Computed values

| crystal | symmetry | theory | result |
|---|---|---|---|
| NaMn2Se3 | No. 164 | r2SCAN | cell volume (Z = 1) 125.2 Å³; volume per atom 20.87 Å³ |
| Au4PdIn2Sn | Pmm2 | PBEsol | cell volume 155.5 Å³; number of formula units Z 1 |